First-principles data

At the DFT (r2SCAN) level, Ho5Au2Sb in I4/mcm (remark: 4f levels left out) shows a calculated band gap with spin-orbit coupling of 0.00 eV.
According to hybrid DFT (HSE06), a complex of a lanthanum vacancy and substitutional strontium on the lanthanum site in rhombohedral LaAlO₃ has a net spin moment (charge -3) of 1 μB and a net spin moment (charge -4) of 0 μB.
At the r2SCAN+rVV10 level, KIn2NpI6 in R3 shows a magnetisation of 0.10 T.
According to r2SCAN+U+rVV10, Np2VCl8 in C2/m has a magnetisation of 0.21 T.
At the DFT (r2SCAN) level, monoclinic rubidium gold antimonide (Rb₄AuSb) in C2/c, No. 15 shows an electrons per atom (filled shells, Sb 5p) of 4.7 and a band centre from the valence band top (filled shells, Sb 5p) of -0.37 eV.
At the r2SCAN+U level, CoPO4 in Pca21 shows a magnetic moment of 0.00 μB per atom.
According to DFT (r2SCAN), tetragonal intermetallic Y₂Zn₄GaAl₃ in P4̄m2, No. 115 has a wavelength (dip in reflectance) of 420 nm and a reflectance (dip in reflectance) of 54 %.
At the r2SCAN+U level, ilmenite-type NiMnO₃ in R3̄, No. 148 shows an elastic constant (C15) of 0.8 GPa.